r2SCAN run on In₅P₂AsN₂ [R3m] finished: formation energy = -0.07 eV atom⁻¹
r2SCAN+rVV10 run on BaAl₂Se₂S₂ [Cccm], temp. 300 K finished: median mean free path of heat-carrying phonons = 22 nm, thermal-conductivity-weighted median phonon group velocity = 2.0 km s⁻¹, τ_median of heat-conducting phonons = 12 ps
r2SCAN run on Ti₂TaPtN [P4/mmm] finished: DOS at the Fermi level = 0.56 per eV per atom
r2SCAN run on RhIrAl₄ [C2/m] finished: free-carrier plasma energy without interband screening = 4.63 eV, lowest principal unscreened plasma frequency = 2.86 eV, lowest-energy plasmon = 19.74 eV, solar absorptance αs (opaque) = 55 %, visible transmittance T_vis at a film thickness of 10 nm = 29 %, hyperbolic bandwidth = 0.42 eV
HSE06 run on Mg₃Sc₄Al [P4/mmm] (remark: without LO-TO splitting) finished: highest Γ-point phonon frequency = 276 cm-1
r2SCAN run on CaPtIn₅ [P4/mmm] finished: electric field gradient Vzz at Ca = 0.51 ×10²¹ V/m², asymmetry parameter of the electric field gradient at Ca = 0.00, modulus of the calcium nuclear quadrupole coupling e²Qq/h = 0.502 MHz, Ca NQR frequency ν_NQR (highest line) = 0.108 MHz
r2SCAN run on Ti₂NbZn₃ [P4/mmm] finished: modulus of the niobium nuclear quadrupole coupling e²Qq/h = 55.5 MHz, Nb NQR frequency ν_NQR (highest line) = 9.24 MHz
r2SCAN run on V₂O(PO₄) [I4₁/amd], (110)-oriented surface, outermost layer half a layer of OP, subsurface V₂O₄ finished: work function = 4.06 eV
r2SCAN run on NiPt₈ [I4/mmm] finished: magnetisation μ0M = 0.25 T, spin polarisation P(EF) = -13 %
r2SCAN with HSE06 band edges run on ordered AgGaSe₀.₅S₁.₅ [C2], N_Se, growth conditions giving the lowest defect formation energy finished: defect formation energy ΔHD,q (q = +1, EF = EV) = 3.74 eV, defect formation energy ΔHD,q (q = 0, EF = EV) = 2.92 eV, defect formation energy ΔHD,q (q = -1, EF = EV) = 3.50 eV
r2SCAN run on SrMg₄In₈ [I4/mmm] finished: compression modulus = 42 GPa
PBEsol + SOC run on Pt [Fm-3m] finished: Allen–Dynes logarithmically averaged phonon energy = 12 meV, ħω̄_2 = 13 meV, EPC constant λ × second moment of the phonon energy ⟨ω²⟩ = 81 meV², phonon energy at which the cumulative electron-phonon coupling λ(ω) reaches half its total = 12 meV, ħω_max = 24 meV
HISS run on ordered PbS₀.₄Se₀.₄Te₀.₂ [R3m] finished: mean atomic volume = 28.9 Å³ per atom
r2SCAN run on YScMn₂Ge₂C [Cm] finished: compression modulus = 99 GPa
r2SCAN run on LaAgIn₆ [Cmmm] finished: ħω_p = 4.81 eV, √⟨v_F²⟩ = 6.90 ×10⁵ m/s, product of electrical resistivity ρ and carrier mean free path λ = 16.0 ×10⁻¹⁶ Ω m², ħω_p,min = 4.47 eV, ωp,max = 5.01 eV, product of bulk resistivity and mean free path (ρ0λ) along the optimal axis = 15.3 ×10⁻¹⁶ Ω m²
r2SCAN run on yttrium hypocarbide electride, biaxially strained by +1.6% in the (0001) plane, cell otherwise fixed finished: lowest Γ-point phonon frequency excluding acoustic modes (imaginary reported as negative) = 124.8 cm-1